Simulation summary

At the DFT (PBEsol) level, Ni5Pd2Zn (I4/mmm) shows a unit cell volume (Z = 2) of 188.2 Å³ and a volume per atom of 11.76 Å³.
According to DFT (r2SCAN), AsF₅Tl₂ (I4mm, No. 107) has a unit-cell volume of 306.9 Å³ and a number of formula units Z of 2.
At the DFT (r2SCAN) level, Sr2RhZn3Ga4 (P-4m2) shows a unit-cell volume of 198.9 Å³, a number of atoms in the cell of 10 and a volume per atom of 19.89 Å³.
At the optB86b-vdW level, cubic silicon nitride shows a unit-cell volume of 469.8 Å³ and a number of atoms in the cell of 56.
According to DFT (r2SCAN), WRuAl2 (Amm2) has a unit cell volume (16 atoms) of 231.8 Å³.
At the DFT-LDA level, CaC2-I (I4/mmm) shows a volume of the unit cell of 89.03 Å³, a number of formula units Z of 2 and a volume per atom of 14.84 Å³.
At the MACE-MPA-0 (machine-learned potential) level, Ba₂CaEuMg₂ (I4/mmm, No. 139) (remark: not the ground state) shows a unit cell volume of 1003 Å³, a number of atoms in the cell of 24 and a volume per atom of 41.79 Å³.
At the rMS-RPBEl level, MnPtTaTi (F-43m, No. 216) shows a conventional cell volume of 240.1 Å³, a number of formula units Z of 4 and a volume per atom of 15.00 Å³.